DFT results

Compound; Symmetry; Method; Remark; Photon energy hν at the 1 per micron onset of direct absorption [eV]; Calculated optical absorption onset relative to Eg [eV]; Photon energy hν at the 10 per micron onset of direct absorption [eV]; Optical absorption coefficient for vertical transitions at a wavelength of 589 nm [per μm]; Ideal PCE at 0.5 μm absorber thickness (direct transitions only) [%]
HTeO3; Pna21; r2SCAN+rVV10 shifted to the HSE06 gap; -; 3.99; 0.03; 4.19; 0.00; 0.0
CeNbO₄Cl; C2/m, #12; r2SCAN shifted to the HSE06 gap; -; 2.90; 0.17; 3.11; 0.00; 5.9
Ag2HgCdF8; F222; r2SCAN shifted to the HSE06 gap; -; 3.23; 0.44; 3.41; 0.00; 2.4
C12H18O2; P-1; r2SCAN+rVV10 shifted to the HSE06 gap; -; 6.80; 2.03; 7.10; 0.00; 0.0
SrBiVO₅; P-1, #2; r2SCAN shifted to the HSE06 gap; -; 4.21; 0.18; 4.46; 0.00; 0.0
Fr₂NaCrH₆; P-3m1, #164; r2SCAN shifted to the HSE06 gap; -; 5.03; 0.31; 5.73; 0.00; 0.0
NaAgTcF₆; P-31c, #163; r2SCAN shifted to the HSE06 gap; -; 4.08; 0.06; 4.17; 0.00; 0.0
NaCaLaF6; P3; r2SCAN shifted to the HSE06 gap; -; 9.74; 0.09; 9.89; 0.00; 0.0
AgTaF₆; P4₂/mcm, #132; r2SCAN shifted to the HSE06 gap; -; 5.80; 0.27; 5.94; 0.00; 0.0
AgAlSnS4; I-4; r2SCAN shifted to the HSE06 gap; -; 2.88; 0.13; 3.26; 0.00; 5.6
Rb2SeOF4; Cmcm; r2SCAN shifted to the HSE06 gap; -; 6.88; 0.07; 6.92; 0.00; 0.0
ZnAlF₅; Immm, #71; r2SCAN shifted to the HSE06 gap; -; 8.54; 0.57; 9.05; 0.00; 0.0
C₄H₆O₃S₂; P2₁/c, #14; r2SCAN+rVV10 shifted to the HSE06 gap; -; 4.18; 0.00; 4.32; 0.00; 0.0
C20H14Br2O2; P-1; r2SCAN+rVV10 shifted to the HSE06 gap; -; 3.97; 0.09; 4.12; 0.00; 0.0
HoP₅O₁₄; C2/c, #15; r2SCAN shifted to the HSE06 gap; 4f levels left out; 8.43; 0.94; 8.88; 0.00; 0.0
CaFeOSe; Pnma, #62; r2SCAN shifted to the HSE06 gap; -; 3.10; 0.05; 3.31; 0.00; 3.3
Pr₂(HPO₃)₃·H₂O; P2₁/c, #14; r2SCAN shifted to the HSE06 gap; 4f levels left out; 7.47; 0.04; 7.94; 0.00; 0.0
GdAtBr₂; C2/m, #12; r2SCAN+rVV10 shifted to the HSE06 gap; -; 4.14; 0.38; 4.25; 0.00; 0.0
CsLi₂ScI₆; R-3, #148; r2SCAN shifted to the HSE06 gap + SOC; -; 3.28; 0.12; 3.56; 0.00; 2.3
C₆H₆N₄NiS₂; P2₁2₁2₁, #19; r2SCAN+rVV10 shifted to the HSE06 gap; -; 4.09; 0.26; 4.18; 0.00; 0.0
Na₃Ag₃CuF₈; C2/m, #12; r2SCAN shifted to the HSE06 gap; -; 3.54; 0.04; 6.84; 0.00; 0.4
Mg(NH3)2Cl2; C2/m; r2SCAN+rVV10 shifted to the HSE06 gap; -; 6.43; 0.06; 7.56; 0.00; 0.0
CsRbNaF₃; P2₁/m, #11; r2SCAN shifted to the HSE06 gap; -; 7.71; 0.15; 8.70; 0.00; 0.0
Mg₃₀MnSnO₃₂; P4/mmm, #123; r2SCAN+U shifted to the HSE06 gap; -; 3.00; 0.33; 3.46; 0.00; 4.3
K3CoCl5; I4/mcm; r2SCAN+U+rVV10 shifted to the HSE06 gap; -; 4.61; 0.07; 4.82; 0.00; 0.0
Ba₄MnGa₂S₆F₄; Cmce, #64; r2SCAN shifted to the HSE06 gap; -; 4.21; 0.33; 4.87; 0.00; 0.0
Na₂Ba₄Mo₂O₁₁; Amm2, #38; r2SCAN shifted to the HSE06 gap; -; 4.17; 0.15; 4.41; 0.00; 0.0
Fr₂KMnF₆; I4/mmm, #139; r2SCAN+U shifted to the HSE06 gap; -; 5.78; 2.19; 6.88; 0.00; 0.2
RbCuHgF6; Imma; r2SCAN shifted to the HSE06 gap; -; 3.21; 0.34; 3.91; 0.00; 3.0
Na7Al3O8; P-1; r2SCAN shifted to the HSE06 gap; -; 4.88; 0.36; 5.70; 0.00; 0.0
Ba₁₁W₄O₂₃; P1, #1; r2SCAN shifted to the HSE06 gap; -; 4.77; 0.19; 5.06; 0.00; 0.0
C₁₇H₃₈N₄O₃; P1, #1; r2SCAN+rVV10 shifted to the HSE06 gap; -; 5.78; 0.06; 5.80; 0.00; 0.0